r2SCAN with spin–orbit coupling predicts that conduction electrons in monoclinic Cu2MgSiTeSe3 (Cm) has a Seebeck coefficient at 300 K (doping 1e+18 per cm³) of -268 μV/K, a Seebeck coefficient at 300 K (doping 1e+19 per cm³) of -105 μV/K and a Seebeck coefficient at 300 K (doping 1e+20 per cm³) of -51 μV/K.
HSE06 with spin–orbit coupling gives electrons in LiBiF4 (I41/a) a Seebeck coefficient at 300 K (doping 1e+18 per cm³) of -763 μV/K, a Seebeck coefficient at 300 K (doping 1e+19 per cm³) of -564 μV/K, a Seebeck coefficient at 300 K (doping 1e+20 per cm³) of -366 μV/K and a Seebeck coefficient at 300 K (doping 1e+21 per cm³) of -170 μV/K.
HSE06 with spin–orbit coupling gives holes in CaRh2B2 (Fddd) a Seebeck coefficient at 300 K (doping 1e+18 per cm³) of 3 μV/K, a Seebeck coefficient at 300 K (doping 1e+19 per cm³) of 3 μV/K, a Seebeck coefficient at 300 K (doping 1e+20 per cm³) of 3 μV/K and a Seebeck coefficient at 300 K (doping 1e+21 per cm³) of 9 μV/K.
HSE06 with spin–orbit coupling gives electrons in Rb2C2O4 (Pbam) a Seebeck coefficient at 300 K (doping 1e+18 per cm³) of -539 μV/K, a Seebeck coefficient at 300 K (doping 1e+19 per cm³) of -342 μV/K, a Seebeck coefficient at 300 K (doping 1e+20 per cm³) of -160 μV/K and a Seebeck coefficient at 300 K (doping 1e+21 per cm³) of -49 μV/K.
HSE06 with spin–orbit coupling gives p-type transport in rhombohedral ordered Hg0.2Cd0.8Te (R3m) a Seebeck coefficient at 300 K (doping 1e+18 per cm³) of 400 μV/K, a Seebeck coefficient at 300 K (doping 1e+19 per cm³) of 214 μV/K and a Seebeck coefficient at 300 K (doping 1e+20 per cm³) of 75 μV/K.
r2SCAN with spin–orbit coupling gives conduction electrons in tetragonal zinc orthosilicate (I-42m) a Seebeck coefficient at 300 K (doping 1e+18 per cm³) of -366 μV/K, a Seebeck coefficient at 300 K (doping 1e+19 per cm³) of -180 μV/K and a Seebeck coefficient at 300 K (doping 1e+20 per cm³) of -52 μV/K.
r2SCAN with spin–orbit coupling predicts that electrons in FePS (P21/c) (remark: The undoped crystal's own electrons and holes change the coefficient by 10 μV/K or more up to 10¹⁸ per cm³ at 600 K and up to 10²⁰ at 900 K, and the second set's often at heavier doping and lower temperature too. Those values hang on the gap, and on giving electrons and holes the same relaxation time. r2SCAN usually makes a gap too narrow) has a Seebeck coefficient at 300 K (doping 1e+18 per cm³) of -593 μV/K, a Seebeck coefficient at 300 K (doping 1e+19 per cm³) of -395 μV/K, a Seebeck coefficient at 300 K (doping 1e+20 per cm³) of -205 μV/K and a Seebeck coefficient at 300 K (doping 1e+21 per cm³) of -67 μV/K.
r2SCAN with spin–orbit coupling predicts that p-type transport in orthorhombic Cu2CdSnSe2S2 (Fmm2) (remark: The undoped crystal's own electrons and holes change the coefficient by 10 μV/K or more up to 10¹⁸ per cm³ at 300 K, up to 10¹⁹ at 600 K and up to 10²⁰ at 900 K, and the second set's often at heavier doping and lower temperature too. Those values, of which some even have their sign reversed, hang on the gap, and on giving electrons and holes the same relaxation time. r2SCAN usually makes a gap too narrow. HSE06 gives these bands a gap of 0.82 eV) has a Seebeck coefficient at 300 K (doping 1e+18 per cm³) of 363 μV/K, a Seebeck coefficient at 300 K (doping 1e+19 per cm³) of 367 μV/K, a Seebeck coefficient at 300 K (doping 1e+20 per cm³) of 199 μV/K and a Seebeck coefficient at 300 K (doping 1e+21 per cm³) of 71 μV/K.
r2SCAN with spin–orbit coupling gives p-type transport in monoclinic MgZn2O3 (Cc) a Seebeck coefficient at 300 K (doping 1e+18 per cm³) of 691 μV/K, a Seebeck coefficient at 300 K (doping 1e+19 per cm³) of 494 μV/K, a Seebeck coefficient at 300 K (doping 1e+20 per cm³) of 304 μV/K and a Seebeck coefficient at 300 K (doping 1e+21 per cm³) of 142 μV/K.
HSE06 with spin–orbit coupling predicts that conduction electrons in orthorhombic Y3WB7 (Cmcm) has a Seebeck coefficient at 300 K (doping 1e+18 per cm³) of -28 μV/K, a Seebeck coefficient at 300 K (doping 1e+19 per cm³) of -29 μV/K, a Seebeck coefficient at 300 K (doping 1e+20 per cm³) of -35 μV/K and a Seebeck coefficient at 300 K (doping 1e+21 per cm³) of -28 μV/K.
r2SCAN with spin–orbit coupling gives conduction electrons in orthorhombic ordered Mg0.5Hg0.5Se (Pmn21) a Seebeck coefficient at 300 K (doping 1e+18 per cm³) of -235 μV/K, a Seebeck coefficient at 300 K (doping 1e+19 per cm³) of -84 μV/K and a Seebeck coefficient at 300 K (doping 1e+20 per cm³) of -25 μV/K.
HSE06 with spin–orbit coupling predicts that conduction electrons in lanarkite (dilead oxide sulfate) has a Seebeck coefficient at 300 K (doping 1e+18 per cm³) of -456 μV/K, a Seebeck coefficient at 300 K (doping 1e+19 per cm³) of -262 μV/K, a Seebeck coefficient at 300 K (doping 1e+20 per cm³) of -101 μV/K and a Seebeck coefficient at 300 K (doping 1e+21 per cm³) of -23 μV/K.
HSE06 with spin–orbit coupling gives p-type transport in orthorhombic CuHg2AlTe4 (Pmn21) a Seebeck coefficient at 300 K (doping 1e+18 per cm³) of 371 μV/K, a Seebeck coefficient at 300 K (doping 1e+20 per cm³) of 99 μV/K and a Seebeck coefficient at 300 K (doping 1e+21 per cm³) of 23 μV/K.
r2SCAN with spin–orbit coupling predicts that conduction electrons in tetragonal ordered In0.5Ga0.5N (I-42d) (remark: The undoped crystal's own electrons and holes change the coefficient by 10 μV/K or more up to 10¹⁸ per cm³ at 900 K, and the second set's often at heavier doping and lower temperature too. Those values hang on the gap, and on giving electrons and holes the same relaxation time. r2SCAN usually makes a gap too narrow. HSE06 gives these bands a gap of 1.50 eV) has a Seebeck coefficient at 300 K (doping 1e+18 per cm³) of -193 μV/K and a Seebeck coefficient at 300 K (doping 1e+19 per cm³) of -64 μV/K.
r2SCAN with spin–orbit coupling predicts that conduction electrons in triclinic Cs2Li2TiO4 (P-1) has a Seebeck coefficient at 300 K (doping 1e+18 per cm³) of -446 μV/K, a Seebeck coefficient at 300 K (doping 1e+19 per cm³) of -253 μV/K, a Seebeck coefficient at 300 K (doping 1e+20 per cm³) of -93 μV/K and a Seebeck coefficient at 300 K (doping 1e+21 per cm³) of -19 μV/K.
HSE06 with spin–orbit coupling predicts that conduction electrons in trigonal Bi2Ge2Se5 (P-3m1) has a Seebeck coefficient at 300 K (doping 1e+18 per cm³) of -302 μV/K, a Seebeck coefficient at 300 K (doping 1e+19 per cm³) of -140 μV/K and a Seebeck coefficient at 300 K (doping 1e+20 per cm³) of -63 μV/K.
HSE06 with spin–orbit coupling gives conduction electrons in rhombohedral scandium triiodide (R-3) a Seebeck coefficient at 300 K (doping 1e+18 per cm³) of -727 μV/K, a Seebeck coefficient at 300 K (doping 1e+19 per cm³) of -528 μV/K, a Seebeck coefficient at 300 K (doping 1e+20 per cm³) of -331 μV/K and a Seebeck coefficient at 300 K (doping 1e+21 per cm³) of -141 μV/K.
r2SCAN with spin–orbit coupling gives p-type transport in orthorhombic TmPdAs (Pnma) (remark: The undoped crystal's own electrons and holes change the coefficient by 10 μV/K or more up to 10¹⁹ per cm³ at 300 K, up to 10²⁰ at 600 K and up to 10²⁰ at 900 K, and the second set's often at heavier doping and lower temperature too. Those values, of which some even have their sign reversed, hang on the gap, and on giving electrons and holes the same relaxation time. r2SCAN usually makes a gap too narrow. In the DFT code and without spin-orbit coupling, HSE06 gives these bands no gap) a Seebeck coefficient at 300 K (doping 1e+18 per cm³) of 13 μV/K, a Seebeck coefficient at 300 K (doping 1e+19 per cm³) of 95 μV/K and a Seebeck coefficient at 300 K (doping 1e+20 per cm³) of 51 μV/K.
r2SCAN with spin–orbit coupling predicts that p-type transport in monoclinic barium diselenide (C2/c) (remark: The undoped crystal's own electrons and holes change the coefficient by 10 μV/K or more up to 10¹⁹ per cm³ at 900 K, and the second set's often at heavier doping and lower temperature too. Those values, of which some even have their sign reversed, hang on the gap, and on giving electrons and holes the same relaxation time. r2SCAN usually makes a gap too narrow. HSE06 gives these bands a gap of 1.58 eV) has a Seebeck coefficient at 300 K (doping 1e+18 per cm³) of 651 μV/K, a Seebeck coefficient at 300 K (doping 1e+19 per cm³) of 453 μV/K, a Seebeck coefficient at 300 K (doping 1e+20 per cm³) of 258 μV/K and a Seebeck coefficient at 300 K (doping 1e+21 per cm³) of 82 μV/K.
r2SCAN with spin–orbit coupling gives conduction electrons in hexagonal YNb3S6 (P63/mcm) (remark: The undoped crystal's own electrons and holes change the coefficient by 10 μV/K or more up to 10¹⁸ per cm³ at 600 K and up to 10¹⁹ at 900 K, and the second set's often at heavier doping and lower temperature too. Those values hang on the gap, and on giving electrons and holes the same relaxation time. r2SCAN usually makes a gap too narrow. HSE06 gives these bands a gap of 0.85 eV) a Seebeck coefficient at 300 K (doping 1e+18 per cm³) of -502 μV/K, a Seebeck coefficient at 300 K (doping 1e+19 per cm³) of -306 μV/K and a Seebeck coefficient at 300 K (doping 1e+20 per cm³) of -130 μV/K.
r2SCAN with spin–orbit coupling gives p-type transport in tetragonal ordered Mg0.5Hg0.5S (P-4m2) a Seebeck coefficient at 300 K (doping 1e+18 per cm³) of 582 μV/K, a Seebeck coefficient at 300 K (doping 1e+19 per cm³) of 384 μV/K, a Seebeck coefficient at 300 K (doping 1e+20 per cm³) of 199 μV/K and a Seebeck coefficient at 300 K (doping 1e+21 per cm³) of 78 μV/K.
HSE06 with spin–orbit coupling predicts that conduction electrons in cubic Cs2RbBiF6 (Fm-3m) (remark: The electrons are so heavy that they may hop rather than move in bands, which the calculation assumes) has a Seebeck coefficient at 300 K (doping 1e+18 per cm³) of -782 μV/K, a Seebeck coefficient at 300 K (doping 1e+19 per cm³) of -584 μV/K, a Seebeck coefficient at 300 K (doping 1e+20 per cm³) of -384 μV/K and a Seebeck coefficient at 300 K (doping 1e+21 per cm³) of -176 μV/K.
r2SCAN with spin–orbit coupling predicts that conduction electrons in trigonal potassium aluminium molybdate (P-3m1) (remark: The electrons are so heavy that they may hop rather than move in bands, which the calculation assumes) has a Seebeck coefficient at 300 K (doping 1e+18 per cm³) of -810 μV/K, a Seebeck coefficient at 300 K (doping 1e+19 per cm³) of -612 μV/K, a Seebeck coefficient at 300 K (doping 1e+20 per cm³) of -413 μV/K and a Seebeck coefficient at 300 K (doping 1e+21 per cm³) of -216 μV/K.
HSE06 with spin–orbit coupling predicts that conduction electrons in cubic Sr2CaMoO6 (Fm-3m) has a Seebeck coefficient at 300 K (doping 1e+18 per cm³) of -620 μV/K, a Seebeck coefficient at 300 K (doping 1e+19 per cm³) of -423 μV/K, a Seebeck coefficient at 300 K (doping 1e+20 per cm³) of -231 μV/K and a Seebeck coefficient at 300 K (doping 1e+21 per cm³) of -83 μV/K.